Compound; Space group; System; Method; Calculated band gap Eg [eV]
Ba2AlSi3; Imm2; in the Ca2AlSi3 lattice; BEEF-vdW; 0.00